Computed values

1. orthorhombic Mn₂Ni (Pnma): r²SCAN mean Bader basin volume (Mn) 12.3 Å³, mean Bader basin volume (Ni) 14.2 Å³